Within r2SCAN+U, Na2NiCrF7 in Imma is found to have an average nickel spin moment with its induced spin polarisation included of 2 Bohr magnetons and an average chromium spin moment with its induced spin polarisation included of 3 Bohr magnetons.